CuHf3Mg2 (P4/mmm, No. 123) was studied in DFT (r2SCAN), where its volume of the conventional unit cell equals 119.5 Å³ and its number of atoms in the cell equals 6.